Simulation summary

| Crystal | Symmetry | System | Functional | Result | experiment |
|---|---|---|---|---|---|
| Ho₄Se₃Sn | I4/mmm, #139 | - | r2SCAN+rVV10 | shear modulus 49 GPa; Young's modulus 122 GPa | - |
| Ag₂In₃La | Immm, #71 | - | DFT (r2SCAN) | states at the Fermi level 0.43 per eV per atom | - |
| HgSi18C18 | P3m1 | - | DFT (r2SCAN) | magnetic moment 0.0 μB/atom | - |
| Al₂LiNi | Fm3̄m, #225 | - | r2SCAN+rVV10 | shear modulus 82 GPa; Young's modulus 200 GPa | - |
| Br₂Te | P1, #1 | - | r2SCAN+rVV10 | electron effective mass 0.91 m_e | - |
| Ag₂ORb₆ | P6₃mc, #186 | - | DFT (r2SCAN) | electrons per atom (filled shells, Rb 4p) 6.0; band centre from the Fermi level (filled shells, Rb 4p) -13.13 eV; electrons per atom (filled shells, Ag 4d) 10; band centre from the Fermi level (filled shells, Ag 4d) -4.52 eV; electrons per atom (filled shells, O 2p) 5.3; band centre from the Fermi level (filled shells, O 2p) -2.08 eV | - |
| Ni3VS4 | P-43m | - | DFT (r2SCAN) | plasma frequency 1.29 eV; rms Fermi velocity 2.06 ×10⁵ m/s; resistivity times mean free path 66.9 ×10⁻¹⁶ Ω m²; spin polarisation of current -77 % | - |
| BaCuTeF | P4/nmm | on the r2SCAN structure | B3LYP | calculated least direct gap 2.35 eV | band gap 2.3 eV (298 K, bulk sample) |